Crystal  Symmetry  Case  lab value  Theory  Remark  Result
PuLaH2I4  P-6m2, No. 187  -  -  r²SCAN+rVV10  -  H 1s orbital occupancy per atom 1.1; occupied H 1s band center relative to the valence band maximum -3.02 eV; I 5p orbital occupancy per atom 5.1; occupied I 5p band center relative to the valence band maximum -2.61 eV
ZnPt6La2  P-3m1, No. 164  -  -  r²SCAN  -  N(E_F) including spin-orbit coupling 0.34 per eV per atom; E_coh (SOC) 5.37 eV per atom
Sc3Ni  Cmcm  -  -  BLYP  -  calculated E_g 0.00 eV
orthorhombic Ba2ZnBi2(010) deposited on tetragonal HfO2(001)  -  -  -  r²SCAN+rVV10  -  work of separation 0.88 J/m^2; shortest film–substrate distance 2.78 Å; interface dipole potential step ΔV -1.47 eV
SrRu2BP  I4mm  -  -  r²SCAN  -  EFG V_zz (Sr) -8.44 ×10²¹ V/m²; Sr-site field-gradient asymmetry parameter 0.00; modulus of the strontium nuclear quadrupole coupling e²Qq/h 62.2 MHz; Sr NQR frequency ν_NQR (highest line) 10.4 MHz; EFG V_zz (Ru) 12.3 ×10²¹ V/m²; Ru-site field-gradient asymmetry parameter 0.16
Zn5MgSe6  P-62m, No. 189  -  -  HSE  -  calculated minimum vertical band gap 1.204 eV
Fr2KYBr6  Fm-3m  -  -  r²SCAN + SOC  -  r2SCAN-calculated gap including spin-orbit effects 4.77 eV
cinnabar-type mercury selenide (10-12)  -  outermost layer Se, subsurface Hg, from the bulk band edges  HgSe (F-43m): surface ionisation energy = 5.8 eV (photoelectric threshold)  r²SCAN+rVV10  -  valence band maximum below the vacuum level 5.70 eV
4H-SnSe2  P63mc  -  -  r²SCAN+rVV10 and r²SCAN  -  Fröhlich α (electrons) 0.579; binding energy of the electron polaron 15 meV; electron-polaron mass m_pol 0.33 m0; mean LO phonon frequency ω_LO 25 meV
Ni2MnHf8  C2/m, No. 12  -  -  r²SCAN  -  net magnetization 0.00 μB per atom
cubic antiperovskite Ca3PN  -  -  -  r²SCAN  without LO-TO splitting  top zone-centre optical mode 388 cm^-1
PdLa2S3  C2/c, No. 15  -  -  r²SCAN+rVV10  elastically unstable  stiffness coefficient c44 22.4 GPa; stiffness coefficient c55 33.3 GPa; stiffness coefficient c66 1.8 GPa; stiffness coefficient c15 20.4 GPa; stiffness coefficient c25 8.0 GPa; stiffness coefficient c35 -3.7 GPa
TiNi2SiO6  Pna2_1, No. 33  -  -  r²SCAN+U  -  density ρ 4.60 g/cm3; E_hull (compound itself excluded from the hull) 37 meV/atom
AlYSi (10-10)  P-62m, No. 189  slab thickness = 6.0 Å  -  GGA-PBEsol  -  electron work function 3.09 eV
SnRu2Sc  P4/mmm, No. 123  99Ru Mössbauer spectroscopy  -  r²SCAN  -  isomer shift (IS) at the Ru site relative to Ru metal -0.52 mm/s; Ru Mössbauer quadrupole coupling constant e²qQ -0.28 mm/s; EFG V_zz (Ru) -3.58 ×10²¹ V/m²; Ru-site field-gradient asymmetry parameter 0.00
SrLaCoO4  I4mm  -  -  r²SCAN+U  -  largest longitudinal piezoelectric stress constant 1.07 C m⁻²; longitudinal piezoelectric d constant maximised over direction 5.0 pC/N; largest piezoelectric shear constant d 5.8 pC/N; absolute value of the hydrostatic piezoelectric charge coefficient 0.9 pC/N; largest longitudinal piezoelectric voltage constant 34.9 mV m/N; square of the maximum thickness-mode electromechanical coupling factor 2.8 %
C3H4KN7O  P2_1, No. 4  -  -  r²SCAN+rVV10  -  effective mass of holes at an angle of 10° to [101] 3.9 m0; effective mass of holes at an angle of 30° to [10−1] 6.2 m0
SrMg2Cu2Sn2  R-3m  -  -  r²SCAN  -  imaginary part of the interband dielectric function at 3 eV 24; imaginary part of the interband dielectric function at 5 eV 5.8
In5Rh4Ir (101)  P4/mmm, No. 123  slab thickness = 12.2 Å  -  r²SCAN  -  average distance from each atom to its closest neighbor 2.712 Å; film thickness t from the outermost nuclear positions 11.53 Å; shortest interatomic distance d_min 2.619 Å
AlNi5  P4/mmm, No. 123  -  -  MS-B86bl  -  E_form -0.18 eV per atom
MnTaHf  Imma, No. 74  -  -  r²SCAN  -  stiffness coefficient c11 249 GPa; stiffness coefficient c12 77.0 GPa; stiffness coefficient c13 60.6 GPa; stiffness coefficient c22 253 GPa; stiffness coefficient c23 114 GPa; stiffness coefficient c33 181 GPa
1T-platinum diselenide  P-3m1, No. 164  -  -  SCAN  doubtful: it includes the strain energy of another functional's geometry  E_form -0.51 eV per atom
Ga2Ca3N4  C2/c, No. 15  N antisite on the Ga site, under the most favorable growth conditions for the defect  -  r²SCAN with HSE06 band edges  -  defect formation energy E^f for a mid-gap Fermi level 5.00 eV
Sc2IrPtAl4  Amm2  -  -  r²SCAN  -  hyperbolic bandwidth 0.00 eV; average imaginary part of the interband relative permittivity (800–2500 nm) 30
C8H5F2N3S  P2_1/c, No. 14  -  -  r²SCAN + SOC  -  r2SCAN-calculated gap including spin-orbit effects 2.85 eV
In6GaBi4  P-6m2  -  -  r²SCAN+rVV10  -  barycentre of the filled part of the Ga 4p band referenced to the Fermi energy -3.59 eV; Bi 6s orbital occupancy per atom 1.8; barycentre of the filled part of the Bi 6s band referenced to the Fermi energy -10.71 eV; Bi 6p orbital occupancy per atom 3.0; barycentre of the filled part of the Bi 6p band referenced to the Fermi energy -2.80 eV
Ba5Sb3F  I4/mcm  -  -  HSE06 + SOC  -  S_undoped(900 K) with DOS scattering 135 uV/K
AlIn2N3  Cmc2_1, No. 36  -  -  r²SCAN with HSE06 band edges  -  Fermi-level limit for hole doping measured upward from the top of the valence band 0.25 eV; n-type doping limit (E_CBM − E_F) -1.83 eV
AlGa3Hf2  Cmmm, No. 65  -  -  r²SCAN  -  E_form -0.48 eV per atom
CoKF4  Cmcm, No. 63  -  -  r²SCAN+U  -  antiferromagnetic transition temperature 179 K; mean-field transition temperature T_MF 444 K; Curie–Weiss temperature -458 K; magnon bandwidth 57 meV; spin-wave velocity along the fastest direction 26 km s⁻¹
MnHgNaCl6  C2/c, No. 15  -  -  r²SCAN+U+rVV10  -  Mn–Cl nearest-neighbor distance 2.30 Å; Hg–Cl nearest-neighbor distance 2.53 Å; Na–Cl nearest-neighbor distance 2.73 Å
Li4V2(HPO4)3(PO4)  P1  -  -  r²SCAN+U  -  spontaneous magnetization 0.20 T; DOS spin polarization at E_F 100 %